Computed values

Crystal  Space group  System  Method  Remark  Result  measured
Mn1 Si3 V12  Pmmm, no. 47  -  r2SCAN meta-GGA  metallic, and in good metals electrons carry most of the heat  bulk-to-shear modulus ratio 1.85; longitudinal sound velocity 7.22 km s⁻¹; shear wave velocity 4.04 km s⁻¹; vm 4.50 km s⁻¹; Debye temperature 573 K; minimum phonon thermal conductivity 1.6 W m-1 K-1  -
C5H5NO5S  P212121, no. 19  -  r2SCAN+rVV10 shifted to the HSE06 gap  -  long-wavelength refractive index 1.63; ε_inf 2.65; real refractive index (589 nm) 1.64; static electronic birefringence 0.111; birefringence at a wavelength of 589 nm 0.118; Abbe number 64  -
Cr1 O5 P1  Cc, no. 9  -  r2SCAN+U  -  AFM ordering temperature (TN) 8.7 K; molecular-field ordering temperature 17 K; Curie–Weiss temperature -13 K; magnon energy bandwidth 9.8 meV; maximum magnon velocity v_max 4.5 km s⁻¹; minimum magnon velocity v_min 1.9 km s⁻¹  -
B3 C1 W6  Amm2, no. 38  -  HSE12  -  volume 11 Å^3/atom  -
Cu5 Ir1  R32, no. 155  -  HSE06 hybrid DFT  -  volume 12 Å^3/atom  -
Bi2MgTiO6  R3  at 300 K  r2SCAN meta-GGA  -  lattice thermal conductivity 2.5 W m-1 K-1; κL (isotopically pure) 2.5 W m-1 K-1; lattice thermal conductivity κL for 100 nm grains 1.9 W m-1 K-1; lattice thermal diffusivity 0.96 mm²/s; CV 2.64 MJ/(m³ K); heat-capacity-weighted anharmonic linewidth (% of frequency) 5.5  -
Al2 Np1 Pd5  I4/mmm, no. 139  -  r2SCAN meta-GGA  -  volume 16 Å^3/atom  -
Cr1 Cs2 Cu1 Se4  Fddd, no. 70  -  r2SCAN+rVV10  -  Cs-site Vzz -1.34 ×10²¹ V/m²; Cs quadrupolar asymmetry parameter ηQ 0.79; abs(CQ) for Cs 0.111 MHz; position of the highest-frequency peak in the cesium NQR spectrum 0.022 MHz; Cu-site Vzz -2.61 ×10²¹ V/m²; Cu quadrupolar asymmetry parameter ηQ 0.03  -
Mo1 Nb1 Ta1 W1  P4/nmm, no. 129  -  r2SCAN meta-GGA  -  D_calc 13.75 g/cm3; avg. NN distance rNN 2.788 Å  Mo1 Nb1 Ta1 W1 (bcc, Im-3m): density = 13.75 g/cm³ (as-cast, near-equiatomic)
Hf2 Mn3 Mo1  R-3m, no. 166  -  r2SCAN meta-GGA  -  shear modulus 81.1 GPa; Young modulus 207 GPa; Poisson ratio 0.28; D_calc 11 g/cm3; bulk modulus of elasticity 153 GPa; universal elastic anisotropy index 0.20  -
Ga1 Rh1 Sc4 Zn2  R-3m, no. 166  -  r2SCAN meta-GGA  -  shear modulus 48.2 GPa; Young modulus 124 GPa; Poisson ratio 0.29; D_calc 5.58 g/cm3; bulk modulus of elasticity 97.0 GPa; universal elastic anisotropy index 0.86  -
antiperovskite Ba3SnO(1 0 0) surface  -  outermost layer half a layer of Ba2O, subsurface BaSn  r2SCAN+rVV10  -  work function φ 1.8 eV  -